Calculated properties

Formula & Space group & Functional & Result \\
\hline
rubidium silver telluride Rb3AgTe & #176 & DFT (PBEsol) & unit cell volume 424.9 Å³; number of formula units Z 2; volume per atom 42.49 Å³ \\
Sr3AsBi & #221 & DFT (PBEsol) & unit cell volume 195.1 Å³; number of atoms in the cell 5 \\
Sr2ZnAsSb & #36 & PET-OMat-S+D3(BJ) (machine-learned potential) & unit cell volume 582.3 Å³; number of formula units Z 4 \\
lithium antimonide (Li3Sb) & #225 & SCAN & unit cell volume (Z = 4) 280.0 Å³; volume per atom 17.50 Å³ \\